Simulation summary

eulytite (Bi4Si3O12), hole carriers
functional: HSE06 + spin-orbit coupling
absolute Seebeck coefficient S(T = 900 K) at doping level N = 1e+18 cm⁻³: 736 μV/K
absolute Seebeck coefficient S(T = 900 K) at doping level N = 1e+19 cm⁻³: 538 μV/K
absolute Seebeck coefficient S(T = 900 K) at doping level N = 1e+20 cm⁻³: 340 μV/K
absolute Seebeck coefficient S(T = 900 K) at doping level N = 1e+21 cm⁻³: 149 μV/K

Rb2PtCl6 [Fm-3m], holes
functional: r²SCAN + spin-orbit coupling
absolute Seebeck coefficient S(T = 900 K) at doping level N = 1e+18 cm⁻³: 792 μV/K
absolute Seebeck coefficient S(T = 900 K) at doping level N = 1e+19 cm⁻³: 594 μV/K
absolute Seebeck coefficient S(T = 900 K) at doping level N = 1e+20 cm⁻³: 395 μV/K
absolute Seebeck coefficient S(T = 900 K) at doping level N = 1e+21 cm⁻³: 192 μV/K

cubic ZrOS, negative charge carriers (e⁻)
functional: HSE06 + spin-orbit coupling
absolute Seebeck coefficient S(T = 900 K) at doping level N = 1e+18 cm⁻³: -774 μV/K
absolute Seebeck coefficient S(T = 900 K) at doping level N = 1e+19 cm⁻³: -575 μV/K
absolute Seebeck coefficient S(T = 900 K) at doping level N = 1e+20 cm⁻³: -377 μV/K
absolute Seebeck coefficient S(T = 900 K) at doping level N = 1e+21 cm⁻³: -182 μV/K

Na3BiO(OH)4·2H2O [P-1], holes
functional: HSE06 + spin-orbit coupling
remark: The holes are so heavy that they may hop rather than move in bands, which the calculation assumes
absolute Seebeck coefficient S(T = 900 K) at doping level N = 1e+18 cm⁻³: 835 μV/K
absolute Seebeck coefficient S(T = 900 K) at doping level N = 1e+19 cm⁻³: 636 μV/K
absolute Seebeck coefficient S(T = 900 K) at doping level N = 1e+20 cm⁻³: 438 μV/K
absolute Seebeck coefficient S(T = 900 K) at doping level N = 1e+21 cm⁻³: 239 μV/K

WO2Cl2 [Pmc21], negative charge carriers (e⁻)
functional: r²SCAN + spin-orbit coupling
absolute Seebeck coefficient S(T = 900 K) at doping level N = 1e+18 cm⁻³: -637 μV/K
absolute Seebeck coefficient S(T = 900 K) at doping level N = 1e+19 cm⁻³: -439 μV/K
absolute Seebeck coefficient S(T = 900 K) at doping level N = 1e+20 cm⁻³: -243 μV/K
absolute Seebeck coefficient S(T = 900 K) at doping level N = 1e+21 cm⁻³: -90 μV/K

Ca6ZrS8 [Fm-3m], hole carriers
functional: HSE06 + spin-orbit coupling
absolute Seebeck coefficient S(T = 900 K) at doping level N = 1e+18 cm⁻³: 740 μV/K
absolute Seebeck coefficient S(T = 900 K) at doping level N = 1e+19 cm⁻³: 542 μV/K
absolute Seebeck coefficient S(T = 900 K) at doping level N = 1e+20 cm⁻³: 346 μV/K
absolute Seebeck coefficient S(T = 900 K) at doping level N = 1e+21 cm⁻³: 163 μV/K

β-AgVO3 [Cm], negative charge carriers (e⁻)
functional: HSE06 + spin-orbit coupling
absolute Seebeck coefficient S(T = 900 K) at doping level N = 1e+18 cm⁻³: -817 μV/K
absolute Seebeck coefficient S(T = 900 K) at doping level N = 1e+19 cm⁻³: -619 μV/K
absolute Seebeck coefficient S(T = 900 K) at doping level N = 1e+20 cm⁻³: -421 μV/K
absolute Seebeck coefficient S(T = 900 K) at doping level N = 1e+21 cm⁻³: -224 μV/K

Ag2CdGeTe2Se2 [Fmm2], negative charge carriers (e⁻)
functional: HSE06 + spin-orbit coupling
absolute Seebeck coefficient S(T = 900 K) at doping level N = 1e+18 cm⁻³: -196 μV/K
absolute Seebeck coefficient S(T = 900 K) at doping level N = 1e+19 cm⁻³: -190 μV/K
absolute Seebeck coefficient S(T = 900 K) at doping level N = 1e+20 cm⁻³: -115 μV/K

Zn2Pt3O8 [C2/m], hole carriers
functional: HSE06 + spin-orbit coupling
absolute Seebeck coefficient S(T = 900 K) at doping level N = 1e+18 cm⁻³: 788 μV/K
absolute Seebeck coefficient S(T = 900 K) at doping level N = 1e+19 cm⁻³: 590 μV/K
absolute Seebeck coefficient S(T = 900 K) at doping level N = 1e+20 cm⁻³: 393 μV/K
absolute Seebeck coefficient S(T = 900 K) at doping level N = 1e+21 cm⁻³: 205 μV/K

scheelite-type NaTcO4, negative charge carriers (e⁻)
functional: r²SCAN + spin-orbit coupling
absolute Seebeck coefficient S(T = 900 K) at doping level N = 1e+18 cm⁻³: -765 μV/K
absolute Seebeck coefficient S(T = 900 K) at doping level N = 1e+19 cm⁻³: -567 μV/K
absolute Seebeck coefficient S(T = 900 K) at doping level N = 1e+20 cm⁻³: -370 μV/K
absolute Seebeck coefficient S(T = 900 K) at doping level N = 1e+21 cm⁻³: -180 μV/K

La3Ga4Cl [I4/mcm], hole carriers
functional: r²SCAN + spin-orbit coupling
remark: The undoped crystal's own electrons and holes change the coefficient by 10 μV/K or more up to 10²¹ per cm³ at 300 K, up to 10²¹ at 600 K and up to 10²¹ at 900 K, and the second set's often at heavier doping and lower temperature too. Those values, of which some even have their sign reversed, hang on the overlap, and on giving electrons and holes the same relaxation time. r2SCAN can close a real gap. HSE06 gives these bands no gap
absolute Seebeck coefficient S(T = 900 K) at doping level N = 1e+18 cm⁻³: 3 μV/K
absolute Seebeck coefficient S(T = 900 K) at doping level N = 1e+19 cm⁻³: 3 μV/K
absolute Seebeck coefficient S(T = 900 K) at doping level N = 1e+20 cm⁻³: 2 μV/K
absolute Seebeck coefficient S(T = 900 K) at doping level N = 1e+21 cm⁻³: 0 μV/K

BaZnGe [P63/mmc], holes
functional: r²SCAN + spin-orbit coupling
remark: The undoped crystal's own electrons and holes change the coefficient by 10 μV/K or more up to 10²¹ per cm³ at 300 K, up to 10²¹ at 600 K and up to 10²¹ at 900 K, and the second set's often at heavier doping and lower temperature too. Those values, of which some even have their sign reversed, hang on the overlap, and on giving electrons and holes the same relaxation time. r2SCAN can close a real gap. HSE06 gives these bands no gap
absolute Seebeck coefficient S(T = 900 K) at doping level N = 1e+18 cm⁻³: -1 μV/K
absolute Seebeck coefficient S(T = 900 K) at doping level N = 1e+19 cm⁻³: -1 μV/K
absolute Seebeck coefficient S(T = 900 K) at doping level N = 1e+20 cm⁻³: 1 μV/K
absolute Seebeck coefficient S(T = 900 K) at doping level N = 1e+21 cm⁻³: 27 μV/K

TiS2 [R-3m], hole carriers
functional: r²SCAN + spin-orbit coupling
remark: The undoped crystal's own electrons and holes change the coefficient by 10 μV/K or more up to 10¹⁹ per cm³ at 300 K, up to 10²⁰ at 600 K and up to 10²⁰ at 900 K, and the second set's often at heavier doping and lower temperature too. Those values hang on the gap, and on giving electrons and holes the same relaxation time. r2SCAN usually makes a gap too narrow. HSE06 gives these bands a gap of 0.61 eV
absolute Seebeck coefficient S(T = 900 K) at doping level N = 1e+18 cm⁻³: 68 μV/K
absolute Seebeck coefficient S(T = 900 K) at doping level N = 1e+19 cm⁻³: 79 μV/K
absolute Seebeck coefficient S(T = 900 K) at doping level N = 1e+20 cm⁻³: 140 μV/K
absolute Seebeck coefficient S(T = 900 K) at doping level N = 1e+21 cm⁻³: 92 μV/K

alpha-NaVO3, hole carriers
functional: r²SCAN + spin-orbit coupling
remark: The holes are so heavy that they may hop rather than move in bands, which the calculation assumes
absolute Seebeck coefficient S(T = 900 K) at doping level N = 1e+18 cm⁻³: 857 μV/K
absolute Seebeck coefficient S(T = 900 K) at doping level N = 1e+19 cm⁻³: 658 μV/K
absolute Seebeck coefficient S(T = 900 K) at doping level N = 1e+20 cm⁻³: 460 μV/K
absolute Seebeck coefficient S(T = 900 K) at doping level N = 1e+21 cm⁻³: 263 μV/K

Te3SeO8 [P-1], negative charge carriers (e⁻)
functional: r²SCAN + spin-orbit coupling
absolute Seebeck coefficient S(T = 900 K) at doping level N = 1e+18 cm⁻³: -732 μV/K
absolute Seebeck coefficient S(T = 900 K) at doping level N = 1e+19 cm⁻³: -534 μV/K
absolute Seebeck coefficient S(T = 900 K) at doping level N = 1e+20 cm⁻³: -336 μV/K
absolute Seebeck coefficient S(T = 900 K) at doping level N = 1e+21 cm⁻³: -147 μV/K

C16H12Ag2N8 [P-1], electrons
functional: HSE06 + spin-orbit coupling
remark: The electrons are so heavy that they may hop rather than move in bands, which the calculation assumes
absolute Seebeck coefficient S(T = 900 K) at doping level N = 1e+18 cm⁻³: -712 μV/K
absolute Seebeck coefficient S(T = 900 K) at doping level N = 1e+19 cm⁻³: -514 μV/K
absolute Seebeck coefficient S(T = 900 K) at doping level N = 1e+20 cm⁻³: -314 μV/K
absolute Seebeck coefficient S(T = 900 K) at doping level N = 1e+21 cm⁻³: -99 μV/K